Calculated properties

When Ni2AsS2 (space group P6_3/mmc) is calculated with r2SCAN+rVV10, the electronic density of states at the Fermi level N(E_F) is 0.35 per eV per atom.
We ran r2SCAN on CuTi4S8 (space group R-3m) and found that its electronic density of states at the Fermi level N(E_F) is 0.47 per eV per atom.
When La2Ir4Ge3Sb (space group P-4m2) is calculated with r2SCAN, the electronic density of states at the Fermi level N(E_F) is 0.35 per eV per atom.
We ran r2SCAN on Ca3Au2 (space group R-3) and found that its electronic density of states at the Fermi level N(E_F) is 0.53 per eV per atom.
We ran r2SCAN on BaRh3B2 (space group P6/mmm) and found that its electronic density of states at the Fermi level N(E_F) is 0.29 per eV per atom.
We ran r2SCAN on La2MgIn2 (space group C2/m) and found that its electronic density of states at the Fermi level N(E_F) is 0.55 per eV per atom.
We ran r2SCAN on BaMgAuSn2 (space group I-4m2) and found that its electronic density of states at the Fermi level N(E_F) is 0.25 per eV per atom.
When Ba3Pd3Sn2 (space group Pnma) is calculated with r2SCAN, the electronic density of states at the Fermi level N(E_F) is 0.47 per eV per atom.